| compound | space group | functional | volume [Å³ per atom] |
|---|---|---|---|
| Rb2NbSeBr3F2 | Fmm2 | DFT (PBEsol) | 29.5 |
| WCoPt14 | P4/mmm | DFT (r2SCAN) | 15.1 |